When Na₂BeGeCl₆ (space group No. 146) is calculated with r²SCAN, the volume of the conventional unit cell (hexagonal axes, 30 atoms) is 749.7 Å³.

We ran PBEsol on AgCu₂SbTe₄ (space group No. 121) and found that its conventional cell volume (16 atoms) is 458.6 Å³ and its volume per atom is 28.66 Å³.

When Hf2Sn3Se10 (space group C2/m) is calculated with r2SCAN+D3(BJ), the cell volume (30 atoms) is 783.1 Å³.

When PtAu (space group R-3m) is calculated with PBEsol, the unit cell volume (hexagonal axes, 6 atoms) is 96.55 Å³.

We ran MACE-MPA-0 (machine-learned potential) on MgTiS₃ (space group No. 15) and found that its cell volume is 879.4 Å³ and its number of atoms in the cell is 40.

We ran r2SCAN+rVV10 on La₂AgBi₄ (space group No. 115) and found that its conventional cell volume is 215.7 Å³ and its number of atoms in the cell is 7.

When MgPb₄TeS₃Se (space group No. 8) is calculated with PBEsol, the volume of the unit cell is 523.5 Å³, the number of atoms in the cell is 20 and the volume per atom is 26.18 Å³.

When BiAlGe6O16 (space group Pmmn) is calculated with r²SCAN, the volume of the unit cell is 468.5 Å³ and the number of atoms in the cell is 48.